Computed values

Compound	Symmetry	Case	Method	Result
Sc3S2	R-3m, no. 166	under +2.25% shear between [11-20] and [0001]	r2SCAN	DOS near EF (about ±0.2 eV) 0.856 states/eV per atom; strain-induced change in total energy 1.768 meV per atom; shearing stress 1.254 GPa
TlFe(PO4)2	C2/m, no. 12	-	r²SCAN+U	E_f -2.04 eV atom⁻¹
trilithium tantalate	C2/m, no. 12	(001) in-plane biaxial strain of -1%	PBEsol	softest optical mode frequency at q = 0 (negative if unstable) 117.5 cm-1; direction-averaged lattice contribution to the thermal conductivity at 300 K 8.740 W m-1 K-1; average lattice thermal conductivity of the isotopically pure crystal at 300 K 8.770 W m-1 K-1
Nb6FeBi2	P-62m	-4.5% biaxial strain in the (11-20) plane	PBEsol	average volume per atom 17.9 Å³/atom